First-principles data

Hf<sub>3</sub>Ti<sub>2</sub>Bi<sub>4</sub> in C2/m
functional: r2SCAN
volume of the conventional unit cell: 418.3 Å³
number of atoms in the cell: 18

In<sub>2</sub>Ga<sub>2</sub>P<sub>2</sub>SbAs in Cm
functional: r2SCAN
unit cell volume: 819.9 Å³
number of formula units Z: 4

LaV<sub>2</sub>Ag in Pmma
functional: r2SCAN
volume of the conventional unit cell (48 atoms): 1022 Å³

SiPCl in Pmn2<sub>1</sub>
functional: r²SCAN+rVV10
volume of the unit cell: 136.0 Å³
number of atoms in the cell: 6
volume per atom: 22.66 Å³

RhAsS in Pca2<sub>1</sub>
functional: r2SCAN
cell volume (Z = 4): 196.0 Å³

Ti<sub>4</sub>TaCrGe<sub>4</sub> in P3m1
functional: PET-OMat-S (machine-learned potential)
unit-cell volume: 183.8 Å³
number of atoms in the cell: 10

Zn<sub>4</sub>Si<sub>3</sub>GeN<sub>8</sub> in P1
functional: PBEsol
unit cell volume (16 atoms): 168.5 Å³
volume per atom: 10.53 Å³

BeHgSi<sub>2</sub>As<sub>4</sub> in I-4
functional: r2SCAN
conventional cell volume: 341.9 Å³
number of formula units Z: 2

La<sub>20</sub>Cu<sub>9</sub>O<sub>40</sub> in P-1
functional: r2SCAN
conventional cell volume (Z = 1): 941.9 Å³
volume per atom: 13.65 Å³

LaLuNSeF in C2/m
functional: PBEsol
volume of the conventional unit cell: 398.0 Å³
number of atoms in the cell: 20

LaTi2Ir2 in Fmmm
functional: HSE06
cell volume: 397.1 Å³
number of atoms in the cell: 20

Ti<sub>2</sub>Pt<sub>3</sub> in Cmcm
functional: EAM (force field)
cell volume: 319.0 Å³
number of formula units Z: 4
volume per atom: 15.95 Å³

GaAl<sub>5</sub>P<sub>3</sub>As<sub>3</sub> in P3m1
functional: r2SCAN
unit cell volume (12 atoms): 259.5 Å³

In<sub>2</sub>AlGaAs<sub>4</sub> in Pm
functional: SevenNet-l3i5 (machine-learned potential)
cell volume: 639.0 Å³
number of formula units Z: 3

CuMnP<sub>2</sub>O<sub>7</sub> in C2
functional: r²SCAN+U
unit cell volume: 246.0 Å³
number of atoms in the cell: 22

kiddcreekite (Cu<sub>6</sub>SnWS<sub>8</sub>)
functional: PBEsol
unit-cell volume: 1231 Å³
number of formula units Z: 4

MoSnPtS<sub>6</sub> in P3m1
functional: r²SCAN+rVV10
cell volume V: 180.2 Å³
number of atoms in the cell: 9

Ni<sub>2</sub>Be<sub>3</sub>Si in R-3m
functional: r2SCAN
volume of the conventional unit cell (hexagonal axes): 344.9 Å³
number of atoms in the cell: 36
volume per atom: 9.580 Å³

1T-VS<sub>2</sub>
functional: HSE06+D3(BJ)
volume of the conventional unit cell (3 atoms): 49.46 Å³
volume per atom: 16.49 Å³

In4Ga2AlAs7 in C2
functional: vdW-DF3-opt1
volume of the unit cell (Z = 2): 727.8 Å³

LiCaSnN in I4mm
functional: r2SCAN
cell volume V: 139.4 Å³
number of formula units Z: 2
volume per atom: 17.43 Å³

W<sub>2</sub>CSi in R-3m
functional: PBEsol
unit cell volume (hexagonal axes): 151.6 Å³
number of formula units Z: 3

VGeSi in P4mm
functional: PBEsol
unit-cell volume (Z = 4): 160.6 Å³

SrIrP in P-6m2
functional: r²SCAN+rVV10
conventional cell volume (3 atoms): 64.20 Å³